DFT results

Q: What does r²SCAN give for Ni6Cu3Al (space group P21/m)?
A: The volume is 11.0 Å³/atom.

Q: What does r2SCAN+rVV10 give for BaP (space group P-62m)?
A: The volume is 33.0 Å³/atom.

Q: What does r²SCAN give for a random alloy of Al0.75Ti0.25B2 (space group P6/mmm)?
A: The volume is 8.4 Å³/atom.

Task: estimate the r²SCAN result for Pr3SnC (space group Pm-3m).
Answer: volume 27.4 Å³/atom

Q: What does LDA give for SrNbF6 (space group Fm-3m) (-1.2% strain applied along the [110] axis)?
A: The volume is 20.1 Å³/atom.

Task: estimate the r2SCAN+rVV10 result for La2MgN (space group Imma).
Answer: volume 27.6 Å³/atom

Task: estimate the rVV10 result for MoInOCl4 (space group C2).
Answer: volume 23.7 Å³/atom

Task: estimate the r²SCAN result for Yb3Cu4Ge4 (space group Immm).
Answer: volume 17.4 Å³/atom

Task: estimate the HSE12s result for CaNb2Ru3 (space group P4/mmm).
Answer: volume 17.1 Å³/atom

Q: What does r2SCAN+U give for orthorhombic CaVO3?
A: The volume is 10.8 Å³/atom.

Q: What does r2SCAN+rVV10 give for Hf5S2Se6Te2 (space group P3m1)?
A: The volume is 25.7 Å³/atom.

Task: estimate the HSE result for Cu3VO4 (space group C2/c).
Answer: volume 12.3 Å³/atom

Q: What does MACE-MPA-0 (machine-learned potential) give for Ca3CrO6 (space group R3)?
A: The volume is 13.1 Å³/atom.

Task: estimate the r²SCAN result for PdAuZn2 (space group P4/mmm).
Answer: volume 14.8 Å³/atom

Task: estimate the r2SCAN+rVV10 result for AcHg2In (space group Cmcm).
Answer: volume 27.6 Å³/atom

Q: What does r2SCAN+rVV10 give for AuGeTe (space group P1)?
A: The volume is 26.7 Å³/atom.